1. InGaZnO4 (P2/m), Ga on Zn's site next to Mg on Zn's site, an ordered alloy: hybrid DFT (HSE06) complex binding energy for Ga_{Zn}• + Mg_{Zn}× → (Ga_{Zn}-Mg_{Zn})• (positive = bound) 0.01 eV